First-principles data

Task: estimate the r2SCAN meta-GGA result for YbEr$_2$S$_4$ [Pnma].
Answer: Yb site magnetic moment without the 4f moments on Er 0.07 μ_B